DFT results

Cd5Se3Te2 in R3m was studied in mBEEF, where its cell volume (hexagonal axes, 30 atoms) equals 950.7 Å³ and its volume per atom equals 31.69 Å³.